According to r²SCAN, LiTiPtTl (F-43m, No. 216) has a unit cell volume of 260.6 Å³ and a number of atoms in the cell of 16.

According to r²SCAN, Na2MnCl4 (Pbam, No. 55) has a unit cell volume of 314.4 Å³ and a number of atoms in the cell of 14.

According to r2SCAN+rVV10, K7Hg4TlTe4 (P-43m, No. 215) has a unit cell volume (Z = 1) of 543.8 Å³.

At the PBEsol level, In4B3P7 (Imm2, No. 44) shows a unit cell volume of 514.4 Å³ and a number of atoms in the cell of 28.

At the PET-MAD-S 1.6 (machine-learned potential) level, Ti2GeAs3 (P-4m2, No. 115) shows a unit cell volume of 101.3 Å³ and a number of formula units Z of 1.

At the vdW-DF2 level, LiSr2AgO4 (P4/mmm) shows a unit cell volume (8 atoms) of 119.7 Å³.

At the optB86b-vdW level, α-alane (AlH3) shows a unit cell volume (hexagonal axes) of 199.9 Å³ and a number of atoms in the cell of 24.

At the r2SCAN+rVV10 level, ZnAs2O4 (P42/mbc) shows a unit cell volume (Z = 4) of 392.0 Å³.